formula & space group & method & result \\
\hline
EuNi$_{2}$Si$_{2}$ & #139 & r²SCAN & energy above hull 0.0 meV/atom; cohesive energy 4.85 eV/atom; states at Fermi level 0.87 per eV per atom; unenhanced Sommerfeld coefficient 10.20 mJ/(mol K²); density 6.95 g/cm³ \\
YScAg$_{2}$ & #123 & r²SCAN & energy above hull 25 meV/atom; cohesive energy 3.74 eV/atom; states at Fermi level 0.61 per eV per atom; unenhanced Sommerfeld coefficient 5.76 mJ/(mol K²); density 6.62 g/cm³ \\
Y4FeSb & C2/c & r²SCAN & energy above hull 104 meV/atom; cohesive energy 4.34 eV/atom; states at Fermi level 0.51 per eV per atom; unenhanced Sommerfeld coefficient 7.20 mJ/(mol K²); density 5.34 g/cm³; formation energy with spin-orbit coupling -0.393 eV/atom \\
La$_{2}$AgAu$_{3}$ & #44 & r²SCAN & energy above hull 51 meV/atom; cohesive energy 4.21 eV/atom; states at Fermi level 0.49 per eV per atom; unenhanced Sommerfeld coefficient 6.96 mJ/(mol K²); density 10.65 g/cm³; formation energy with spin-orbit coupling -0.725 eV/atom \\
Y$_{3}$Mg$_{3}$CuAu$_{2}$ & #189 & r²SCAN & energy above hull 0.0 meV/atom; cohesive energy 3.71 eV/atom; states at Fermi level 0.70 per eV per atom; unenhanced Sommerfeld coefficient 14.85 mJ/(mol K²); density 6.62 g/cm³; formation energy with spin-orbit coupling -0.594 eV/atom \\
SrAuIn & #189 & r²SCAN & energy above hull 20 meV/atom; cohesive energy 3.26 eV/atom; states at Fermi level 0.53 per eV per atom; unenhanced Sommerfeld coefficient 3.75 mJ/(mol K²); density 8.39 g/cm³; formation energy with spin-orbit coupling -0.733 eV/atom \\
BaHfSe3 & P63/mmc & r²SCAN+rVV10 & energy above hull 61 meV/atom; cohesive energy 5.29 eV/atom; states at Fermi level 0.016 per eV per atom; unenhanced Sommerfeld coefficient 0.20 mJ/(mol K²); density 6.55 g/cm³; formation energy with spin-orbit coupling -1.881 eV/atom \\
MgIr$_{3}$B & #166 & r²SCAN & energy above hull 62 meV/atom; cohesive energy 6.19 eV/atom; states at Fermi level 0.58 per eV per atom; unenhanced Sommerfeld coefficient 6.80 mJ/(mol K²); density 14.74 g/cm³; formation energy with spin-orbit coupling -0.321 eV/atom \\
CaNiCu4 & P-6m2 & r²SCAN & energy above hull 0.0 meV/atom; cohesive energy 3.83 eV/atom; states at Fermi level 0.34 per eV per atom; unenhanced Sommerfeld coefficient 4.74 mJ/(mol K²); density 6.81 g/cm³ \\
Ba10Ge7O3 & P-6m2 & r²SCAN & energy above hull 46 meV/atom; cohesive energy 4.09 eV/atom; states at Fermi level 0.37 per eV per atom; unenhanced Sommerfeld coefficient 17.4 mJ/(mol K²); density 5.21 g/cm³ \\
ScZrS2 & R3m & r²SCAN & energy above hull 104 meV/atom; cohesive energy 5.79 eV/atom; states at Fermi level 0.69 per eV per atom; unenhanced Sommerfeld coefficient 6.52 mJ/(mol K²); density 4.67 g/cm³ \\
La$_{4}$MgAgZn$_{2}$ & #166 & r²SCAN & energy above hull 25 meV/atom; cohesive energy 3.15 eV/atom; states at Fermi level 0.95 per eV per atom; unenhanced Sommerfeld coefficient 17.84 mJ/(mol K²); density 6.09 g/cm³ \\
CaMn$_{4}$Ge$_{6}$ & #121 & r²SCAN & energy above hull 211 meV/atom; cohesive energy 3.56 eV/atom; states at Fermi level 0.33 per eV per atom; unenhanced Sommerfeld coefficient 8.5 mJ/(mol K²); density 6.01 g/cm³ \\
WFe$_{2}$Ni & #119 & r²SCAN & energy above hull 203 meV/atom; cohesive energy 5.34 eV/atom; states at Fermi level 0.57 per eV per atom; unenhanced Sommerfeld coefficient 5.40 mJ/(mol K²); density 12.17 g/cm³; formation energy with spin-orbit coupling 0.150 eV/atom \\
Ag$_{3}$Au$_{2}$Ge & #74 & r²SCAN & energy above hull 131 meV/atom; cohesive energy 3.15 eV/atom; states at Fermi level 0.29 per eV per atom; unenhanced Sommerfeld coefficient 4.14 mJ/(mol K²); density 12.22 g/cm³; formation energy with spin-orbit coupling 0.071 eV/atom \\
FrTlH & R-3m & r²SCAN+rVV10 & energy above hull 0.0 meV/atom; states at Fermi level 0.06 per eV per atom; unenhanced Sommerfeld coefficient 0.45 mJ/(mol K²); density 7.18 g/cm³; formation energy with spin-orbit coupling -0.179 eV/atom \\
BaSr$_{5}$Zn$_{6}$ & #65 & r²SCAN & energy above hull 42 meV/atom; cohesive energy 1.81 eV/atom; states at Fermi level 0.65 per eV per atom; unenhanced Sommerfeld coefficient 18.4 mJ/(mol K²); density 4.45 g/cm³ \\
EuSn$_{2}$P$_{2}$ & #166 & r²SCAN+rVV10 & energy above hull 0.0 meV/atom; cohesive energy 3.93 eV/atom; states at Fermi level 0.11 per eV per atom; unenhanced Sommerfeld coefficient 1.30 mJ/(mol K²); density 6.03 g/cm³; formation energy with spin-orbit coupling -0.645 eV/atom \\
Sc$_{2}$Mg$_{2}$Cu$_{3}$ & #166 & r²SCAN & energy above hull 65 meV/atom; cohesive energy 3.44 eV/atom; states at Fermi level 0.48 per eV per atom; unenhanced Sommerfeld coefficient 7.98 mJ/(mol K²); density 4.41 g/cm³ \\
Cu$_{4}$AuZn$_{8}$ & #139 & r²SCAN & energy above hull 63 meV/atom; cohesive energy 2.45 eV/atom; states at Fermi level 0.18 per eV per atom; unenhanced Sommerfeld coefficient 5.5 mJ/(mol K²); density 9.11 g/cm³; formation energy with spin-orbit coupling -0.079 eV/atom \\
Sr3Pd7In2 & R-3m & r²SCAN & energy above hull 31 meV/atom; cohesive energy 3.90 eV/atom; states at Fermi level 0.40 per eV per atom; unenhanced Sommerfeld coefficient 11.3 mJ/(mol K²); density 8.25 g/cm³ \\
YbSbI$_{6}$ & #5 & r²SCAN+rVV10 & energy above hull 1 meV/atom; cohesive energy 2.60 eV/atom; states at Fermi level 0.88 per eV per atom; unenhanced Sommerfeld coefficient 16.48 mJ/(mol K²); density 5.32 g/cm³; formation energy with spin-orbit coupling -0.879 eV/atom \\
Sc$_{4}$MgRh$_{2}$ & #166 & r²SCAN & energy above hull 75 meV/atom; cohesive energy 4.66 eV/atom; states at Fermi level 0.76 per eV per atom; unenhanced Sommerfeld coefficient 12.60 mJ/(mol K²); density 4.87 g/cm³ \\
LiBa$_{2}$Cu$_{3}$Sb$_{4}$ & #115 & r²SCAN & energy above hull 0.0 meV/atom; cohesive energy 3.40 eV/atom; states at Fermi level 0.35 per eV per atom; unenhanced Sommerfeld coefficient 8.4 mJ/(mol K²); density 6.59 g/cm³; formation energy with spin-orbit coupling -0.652 eV/atom \\